Calculated properties

## LaPdGe (I41md)
r2SCAN results
unit cell volume (12 atoms): 277.9 Å³

## 14H-SiC (P3m1)
r2SCAN results
unit cell volume: 289.2 Å³
number of formula units Z: 14

## Ti3Nb3Pb2B (P-62m)
PBEsol results
unit cell volume (Z = 1): 158.3 Å³

## TiIrSi2 (P21/m)
PET-MAD-S 1.6 (machine-learned potential) results
unit cell volume: 113.1 Å³
number of formula units Z: 2

## Ti3RhAl2N (Fd-3m)
r2SCAN results
unit cell volume (Z = 16): 1509 Å³
volume per atom: 13.47 Å³

## MgBeSn2P4 (I-4)
SevenNet-0 (machine-learned potential) results
unit cell volume (16 atoms): 362.6 Å³

## Hf3NbGa2 (Cmmm)
r2SCAN results
unit cell volume: 224.8 Å³
number of atoms in the cell: 12

## CoVO4 (C2/m)
r2SCAN+rVV10 results
unit cell volume (24 atoms): 250.9 Å³

## calcite-type VBO3
optB86b-vdW results
unit cell volume (hexagonal axes, 30 atoms): 267.6 Å³

## BiGaSO6 (P312)
r2SCAN results
unit cell volume: 101.4 Å³
number of formula units Z: 1

## diamond-cubic Ge (Fd-3m)
PET-MAD-S 1.6 (machine-learned potential) results
unit cell volume (8 atoms): 184.0 Å³

## WNiIr (Imm2)
r2SCAN results
unit cell volume (Z = 2): 81.06 Å³

## CaIn2PbIBr5 (P1)
r2SCAN results
unit cell volume (Z = 1): 381.3 Å³

## Pt2Ge (P-3)
r2SCAN results
unit cell volume (Z = 3): 140.6 Å³
volume per atom: 15.62 Å³

## VP2O7 (C2/c)
r2SCAN results
unit cell volume: 483.6 Å³
number of atoms in the cell: 40

## PbAs2S4 (Pnma)
PET-MAD-S 1.6 (machine-learned potential) results
unit cell volume (Z = 4): 668.3 Å³

## low cristobalite (SiO2)
PBE0 results
unit cell volume (Z = 4): 181.8 Å³

## pyrolusite (MnO2)
PBEsol results
remark: not the ground state
unit cell volume (6 atoms): 54.90 Å³
volume per atom: 9.150 Å³

## Al2Ir (I41/amd)
SG4 results
unit cell volume (12 atoms): 184.6 Å³

## BaMg2FeH8 (P-3m1)
PET-OMat-S (machine-learned potential) results
unit cell volume: 125.8 Å³
number of formula units Z: 1

## SiGe2N4 (I-42d)
MACE-MPA-0 (machine-learned potential) results
unit cell volume (28 atoms): 310.0 Å³
volume per atom: 11.07 Å³

## BeCdHgTe3 (Cm)
PET-OMAD-S+D3(BJ) (machine-learned potential) results
unit cell volume (Z = 2): 342.6 Å³

## Sn (Imma)
PBE results
unit cell volume: 112.8 Å³
number of atoms in the cell: 4

## KCo2P2 (I4/mmm)
r2SCAN results
unit cell volume: 175.0 Å³
number of atoms in the cell: 10

## GaN (Fmm2)
LDA results
remark: doubtful: it relaxed to a cell whose proportions differ from the given one's by over 8%
unit cell volume (Z = 4): 99.11 Å³

## BaSrPt2In4 (P-1)
SevenNet-l3i5 (machine-learned potential) results
unit cell volume: 423.4 Å³
number of atoms in the cell: 16

## TiHfZr2 (Cmmm)
PET-MAD-S 1.6 (machine-learned potential) results
unit cell volume: 175.0 Å³
number of atoms in the cell: 8

## Ca2SSe (P-4m2)
PBEsol results
unit cell volume: 128.7 Å³
number of formula units Z: 1

## NiAl (P-6m2)
PBE results
unit cell volume (2 atoms): 25.21 Å³
volume per atom: 12.61 Å³

## matlockite-type BaHCl
PET-OMat-S (machine-learned potential) results
unit cell volume (6 atoms): 143.5 Å³

## PdF2 (Fm-3m)
rSCAN results
unit cell volume: 145.7 Å³
number of formula units Z: 4

## Cu3Sn (Pm-3m)
HSE06 results
unit cell volume: 57.82 Å³
number of atoms in the cell: 4